DFT results

Compound; Symmetry; Theory; Result
SrRhZn; P4/nmm; r²SCAN+rVV10; unit cell volume (6 atoms) 131.0 Å³
BCN; R3m; PBE; "unit cell volume (hexagonal axes) 656.1 Å³; number of formula units Z 18"
CdMg2O4Zn; Cmmm; r2SCAN; "unit cell volume 168.2 Å³; number of formula units Z 2; volume per atom 10.51 Å³"
Zn5TeSe4; R3m; r2SCAN; "unit cell volume (hexagonal axes) 715.8 Å³; number of formula units Z 3"
Hf2RhZr3; R-3m; SevenNet-0 (machine-learned potential); unit cell volume (hexagonal axes, 18 atoms) 387.0 Å³
Cu4MgZr; F-43m; PET-OMAD-S (machine-learned potential); "unit cell volume 338.1 Å³; number of formula units Z 4"
Au4Bi3Sn2; C2/m; r2SCAN; unit cell volume (18 atoms) 452.3 Å³
Al2Au2MgSc; P-3m1; r2SCAN; "unit cell volume 106.6 Å³; number of atoms in the cell 6"
Al3Cu2Hf2IrZr; Amm2; r2SCAN; "unit cell volume (18 atoms) 298.4 Å³; volume per atom 16.58 Å³"
CuAu-ordered AsGa2Sb; P-4m2; CHGNet 0.3.0+D3(BJ) (machine-learned potential); "unit cell volume 100.7 Å³; number of formula units Z 1; volume per atom 25.18 Å³"
ScPb2SbS6; Fm-3m; PET-MAD-S 1.6 (machine-learned potential); unit cell volume (40 atoms) 957.9 Å³
As2BeGaLi; P-4m2; r2SCAN; unit cell volume (5 atoms) 86.40 Å³
As4Nb3Se4Ta; C2; r2SCAN; "unit cell volume (24 atoms) 456.0 Å³; volume per atom 19.00 Å³"
MgSe; P63/mmc; r²SCAN+rVV10; "unit cell volume 97.32 Å³; number of atoms in the cell 4"
CuHg; Pm-3m; r²SCAN+rVV10; "unit cell volume 31.68 Å³; number of formula units Z 1"
Li3NbO8; I-42m; MACE-MPA-0 (machine-learned potential); "unit cell volume 275.8 Å³; number of formula units Z 2"
CsRb2Au3As2; R-3m; PBEsol; "unit cell volume (hexagonal axes) 713.5 Å³; number of atoms in the cell 24"
TaNi4CuZn3Ga; R3m; r2SCAN; "unit cell volume (hexagonal axes) 371.4 Å³; number of formula units Z 3; volume per atom 12.38 Å³"
Li3NNa; P-3m1; r²SCAN+rVV10; "unit cell volume 144.1 Å³; number of formula units Z 2; volume per atom 14.41 Å³"
Br6Tl2Zr; R-3; r²SCAN+rVV10; "unit cell volume (hexagonal axes, 27 atoms) 856.7 Å³; volume per atom 31.73 Å³"
O7SbSm3; Cmcm; r2SCAN; "unit cell volume 617.8 Å³; number of formula units Z 4"
Rb2Ti6O13; C2/m; r2SCAN; unit cell volume (42 atoms) 546.4 Å³
Al8As7Sb; F-43m; r2SCAN; "unit cell volume 1511 Å³; number of formula units Z 4"
AlTa; P-6m2; PBE; unit cell volume (Z = 1) 34.58 Å³
Ge5N8Sn; Pm; PET-OMat-S (machine-learned potential); "unit cell volume 187.6 Å³; number of atoms in the cell 14; volume per atom 13.40 Å³"
AgI2K2ORb; I4mm; r²SCAN+D3(BJ); unit cell volume (Z = 2) 463.4 Å³
orthorhombic tridymite (silicon(IV) oxide); C2221; Tersoff (force field); "unit cell volume 376.9 Å³; number of formula units Z 8; volume per atom 15.71 Å³"
CdHg4SeTe4; R3m; SevenNet-l3i5 (machine-learned potential); "unit cell volume (hexagonal axes) 1067 Å³; number of atoms in the cell 30"
CuGaPt; F-43m; PET-OMat-S (machine-learned potential); "unit cell volume 194.4 Å³; number of atoms in the cell 12"
C3Ge2Si; P3m1; rev-vdW-DF2; unit cell volume (6 atoms) 73.86 Å³
CsAgPdCl6; P312; r²SCAN+rVV10; "unit cell volume 286.0 Å³; number of formula units Z 1"
Pt3S4Se6Ti2; P3m1; rev-vdW-DF2; "unit cell volume 307.6 Å³; number of formula units Z 1"